Calculated properties

Compound & Space group & Case & Method & Result \\
\hline
RhCo7 & Fm-3m, No. 225 & +3% (001) biaxial strain & PBEsol+DMFT & coefficient of the T-linear term in the electronic heat capacity 117.68 mJ/(mol K²) \\
LaPS & Pnma, No. 62 & - & r2SCAN & molar heat capacity at constant volume at 50 K 16.5 J/(mol K); molar heat capacity at constant volume at 100 K 42.3 J/(mol K); molar heat capacity at constant volume at 200 K 63.3 J/(mol K); molar heat capacity at constant volume at 298 K 69.3 J/(mol K); molar heat capacity at constant volume at 600 K 73.5 J/(mol K); molar heat capacity at constant volume at 1000 K 74.4 J/(mol K) \\
Sr2MnScSe5 & Cmc2_1, No. 36 & - & r²SCAN+rVV10 & distance to the convex hull 58 meV atom⁻¹; cohesive energy per atom 4.57 eV per atom; electronic density of states at the Fermi level N(E_F) 0.22 per eV per atom; bare Sommerfeld coefficient 4.68 mJ/(mol K²); crystallographic density D_x 4.86 g/cm^3 \\
Mn3Rh & P-4m2, No. 115 & strained +1.8% in shear between [001] and [110] & PBEsol+DMFT & coefficient of the T-linear term in the electronic heat capacity 54.36 mJ/(mol K²) \\
Hg3CdTe4 & P-43m, No. 215 & - & r²SCAN+rVV10, harmonic & ω_max (r2SCAN) 156 cm⁻¹; vibrational entropy S_vib at 298 K (r2SCAN) 422.4 J/(mol K); frequency of the leading phonon instability in r²SCAN (negative, 0 if no mode is unstable) 0 cm⁻¹; 1D u_rms(Te) at 0 K (r2SCAN) 0.0436 Å; r2SCAN Te-projected mean phonon frequency ⟨ω⟩ 109 cm⁻¹; ⟨F⟩_Te (r²SCAN) 103 N/m \\
Si4B12O13 & P-3m1 & - & harmonic phonons in HSE06 (as a correction to r²SCAN's) & high-to-low edge ratio of the lowest-lying vibrational band gap with the HSE06 hybrid functional (1 for a gapless spectrum) 1.06; harmonic ZPVE at the HSE06 level 123.3 meV atom⁻¹; lattice vibrational entropy at 298 K from HSE06 harmonic phonons 290 J/(mol K); heat capacity at 298 K in the harmonic approximation (HSE06) 365 J/(mol K) \\
Ba2PtSn2 & C2/m & - & r2SCAN & distance to the convex hull 88 meV atom⁻¹; cohesive energy per atom 4.08 eV per atom; electronic density of states at the Fermi level N(E_F) 0.51 per eV per atom; bare Sommerfeld coefficient 6.00 mJ/(mol K²); crystallographic density D_x 7.24 g/cm^3; formation enthalpy with spin-orbit coupling -0.816 eV per atom \\
CoPdAs6 & C2/m, No. 12 & (110) facet, d_slab = 8.9 Å & PBEsol+DMFT & coefficient of the T-linear term in the electronic heat capacity 5.272 mJ/(mol K²) \\
MoAu2Cu & P4/mmm, No. 123 & - & PBEsol+DMFT & coefficient of the T-linear term in the electronic heat capacity 6.760 mJ/(mol K²) \\
Na3Li2Cu3Ti4O12 & C2/m, No. 12 & - & a learned potential, harmonic, on a structure that the potential relaxed and DFT didn't & first phononic band gap edge ratio from a machine-learned interatomic potential (upper/lower, 1 when there is no gap) 1; zero-point energy from a machine-learned potential 65.8 meV atom⁻¹; S_vib (298 K, MLIP) 463 J/(mol K) \\
SrNiPdIn5 & Imm2, No. 44 & - & r2SCAN & distance to the convex hull 33 meV atom⁻¹; cohesive energy per atom 3.26 eV per atom; electronic density of states at the Fermi level N(E_F) 0.29 per eV per atom; bare Sommerfeld coefficient 5.52 mJ/(mol K²); crystallographic density D_x 7.50 g/cm^3 \\
Ba2FeAs2O6 & C2/m, No. 12 & - & r²SCAN+U & entropy of lattice vibrations at 50 K 33 J/(mol K); entropy of lattice vibrations at 100 K 100 J/(mol K); entropy of lattice vibrations at 200 K 216 J/(mol K); entropy of lattice vibrations at 298 K 300 J/(mol K); entropy of lattice vibrations at 600 K 472 J/(mol K); entropy of lattice vibrations at 1000 K 607 J/(mol K) \\
Nb3Zn3N & Fd-3m, No. 227 & - & r²SCAN+DMFT at 600 K with a fixed double counting & magnetic-ion contribution to the states at the poorer edge of the DMFT gap (0 if there is no gap or a wide band sets it) 0.00 %; electronic heat capacity coefficient by DMFT 13.23 mJ/(mol K²) \\
Ge(SeO3)2 & P21/c & - & r2SCAN & entropy of lattice vibrations at 50 K 11.7 J/(mol K); entropy of lattice vibrations at 100 K 41.4 J/(mol K); entropy of lattice vibrations at 200 K 106.2 J/(mol K); entropy of lattice vibrations at 298 K 163.8 J/(mol K); entropy of lattice vibrations at 600 K 292.5 J/(mol K); entropy of lattice vibrations at 1000 K 400.5 J/(mol K) \\
hexagonal Cr2N & - & uniaxial [0001] strain of -1.6% & PBEsol+DMFT & coefficient of the T-linear term in the electronic heat capacity 11.787 mJ/(mol K²) \\
FeNi2B & Pnma & - & r2SCAN & distance to the convex hull 37 meV atom⁻¹; cohesive energy per atom 5.24 eV per atom; electronic density of states at the Fermi level N(E_F) 0.53 per eV per atom; bare Sommerfeld coefficient 5.00 mJ/(mol K²); crystallographic density D_x 8.02 g/cm^3 \\
Co2AsP & Pmc2_1, No. 26 & - & r2SCAN & distance to the convex hull 88 meV atom⁻¹; cohesive energy per atom 4.25 eV per atom; electronic density of states at the Fermi level N(E_F) 0.33 per eV per atom; bare Sommerfeld coefficient 3.16 mJ/(mol K²); crystallographic density D_x 7.56 g/cm^3 \\
PtAg2Zn3 & Cmmm, No. 65 & - & r2SCAN & distance to the convex hull 63 meV atom⁻¹; cohesive energy per atom 2.87 eV per atom; electronic density of states at the Fermi level N(E_F) 0.29 per eV per atom; bare Sommerfeld coefficient 4.02 mJ/(mol K²); crystallographic density D_x 11.11 g/cm^3; formation enthalpy with spin-orbit coupling -0.218 eV per atom \\
Ge2SiO6 & C2/c, No. 15 & - & r2SCAN & molar heat capacity at constant volume at 50 K 27.9 J/(mol K); molar heat capacity at constant volume at 100 K 63.9 J/(mol K); molar heat capacity at constant volume at 200 K 114.3 J/(mol K); molar heat capacity at constant volume at 298 K 147.6 J/(mol K); molar heat capacity at constant volume at 600 K 195.3 J/(mol K); molar heat capacity at constant volume at 1000 K 212.4 J/(mol K) \\
Mn3Ni2Si & Fd-3m & - & r2SCAN & distance to the convex hull 0.0 meV atom⁻¹; cohesive energy per atom 4.35 eV per atom; electronic density of states at the Fermi level N(E_F) 0.53 per eV per atom; bare Sommerfeld coefficient 7.50 mJ/(mol K²); crystallographic density D_x 6.77 g/cm^3 \\
Cs6Au4H & P4/mnc, No. 128 & - & r2SCAN & distance to the convex hull 8 meV atom⁻¹; cohesive energy per atom 2.14 eV per atom; electronic density of states at the Fermi level N(E_F) 0.52 per eV per atom; bare Sommerfeld coefficient 13.4 mJ/(mol K²); crystallographic density D_x 5.85 g/cm^3; formation enthalpy with spin-orbit coupling -0.282 eV per atom \\
ZrMoP & P-62m, No. 189 & - & r2SCAN & heat capacity per unit mass at 300 K 0.313 J/g·K; molar electronic heat capacity C_e 0.9 J/(mol K) \\
Hf2Ni12Si7 & P-3 & - & r2SCAN & distance to the convex hull 28 meV atom⁻¹; cohesive energy per atom 5.45 eV per atom; electronic density of states at the Fermi level N(E_F) 0.51 per eV per atom; bare Sommerfeld coefficient 25.4 mJ/(mol K²); crystallographic density D_x 8.21 g/cm^3; formation enthalpy with spin-orbit coupling -0.626 eV per atom \\
LaNi2Ga3 & Cmcm, No. 63 & - & r2SCAN & distance to the convex hull 0.0 meV atom⁻¹; cohesive energy per atom 4.24 eV per atom; electronic density of states at the Fermi level N(E_F) 0.46 per eV per atom; bare Sommerfeld coefficient 6.48 mJ/(mol K²); crystallographic density D_x 7.74 g/cm^3 \\
CaZnGe2O6 & C2/c & - & r2SCAN & molar heat capacity at constant volume at 50 K 30 J/(mol K); molar heat capacity at constant volume at 100 K 80 J/(mol K); molar heat capacity at constant volume at 200 K 148 J/(mol K); molar heat capacity at constant volume at 298 K 185 J/(mol K); molar heat capacity at constant volume at 600 K 228 J/(mol K); molar heat capacity at constant volume at 1000 K 241 J/(mol K) \\
MoCo2Al & Fm-3m, No. 225 & (110) facet, d_slab = 4.1 Å & PBEsol+DMFT & coefficient of the T-linear term in the electronic heat capacity 21.444 mJ/(mol K²) \\
HfRhBi & F-43m & - & PET-OMAD-S (machine-learned potential) & lowest zone-center optical phonon frequency (negative if imaginary) 135.6 cm⁻¹; mean coefficient of linear thermal expansion at T = 300 K 9.535 ppm/K; thermodynamic Grüneisen parameter γ_th at 300 K 2.017; constant-pressure heat capacity at 300 K 73.41 J/(mol K); entropy at 298.15 K 116.13 J/(mol K) \\
Ca2MgAu4Al3 & P-4m2, No. 115 & - & r2SCAN & distance to the convex hull 28 meV atom⁻¹; cohesive energy per atom 3.71 eV per atom; electronic density of states at the Fermi level N(E_F) 0.49 per eV per atom; bare Sommerfeld coefficient 11.6 mJ/(mol K²); crystallographic density D_x 7.80 g/cm^3; formation enthalpy with spin-orbit coupling -0.698 eV per atom \\
Co2NiCu2 & C2/m & -2% uniaxial strain along [010] & PBEsol+DMFT & coefficient of the T-linear term in the electronic heat capacity 79.05 mJ/(mol K²) \\
Co4Si & I4/m & -0.5% uniaxial strain along [001] & PBEsol+DMFT & coefficient of the T-linear term in the electronic heat capacity 35.375 mJ/(mol K²) \\
Y3RhPt2Zn2In & Amm2, No. 38 & - & r2SCAN & distance to the convex hull 20 meV atom⁻¹; cohesive energy per atom 4.79 eV per atom; electronic density of states at the Fermi level N(E_F) 0.73 per eV per atom; bare Sommerfeld coefficient 15.48 mJ/(mol K²); crystallographic density D_x 9.25 g/cm^3; formation enthalpy with spin-orbit coupling -0.946 eV per atom \\
DyAgTe2 & P-42_1m, No. 113 & - & r²SCAN+rVV10 & molar heat capacity at constant volume at 50 K 57.6 J/(mol K); molar heat capacity at constant volume at 100 K 84.8 J/(mol K); molar heat capacity at constant volume at 200 K 95.6 J/(mol K); molar heat capacity at constant volume at 298 K 98.0 J/(mol K); molar heat capacity at constant volume at 600 K 99.2 J/(mol K); molar heat capacity at constant volume at 1000 K 99.6 J/(mol K) \\